| crystal | method | remark | rigid work of separation [J/m²] | interlayer distance [Å] | contact work function [eV] | vacuum level (VL) shift due to the added sheet [eV] |
|---|---|---|---|---|---|---|
| titanium (0001)/1L-α-In2Se3 (tetrahedral indium down) junction | r2SCAN+rVV10 | the sheet didn't stay whole | 6.19 | 1.88 | 4.58 | 0.730 |